formula & symmetry & theory & conventional cell volume (6 atoms) [Å³] \\
\hline
trigonal BaCaZn2Ge2 & P-3m1, no. 164 & HSEsol & 142.8 \\